DFT results

Li₂MoRuAl₄ (space group Cmmm, no. 65) by r2SCAN meta-GGA -> total spin moment 0.00 μB/formula unit
CsFeF₆ (space group R3̄m, no. 166) by HISS (remark: another spin order may be lower) -> total spin moment 3.00 μB/formula unit
V₃Al₂C (space group P4₁32, no. 213) by r2SCAN meta-GGA -> total spin moment 0.00 μB/formula unit
Ta₄TiCN₄ (space group P3m1, no. 156) by LDA (VWN) -> total spin moment 0.00 μB/formula unit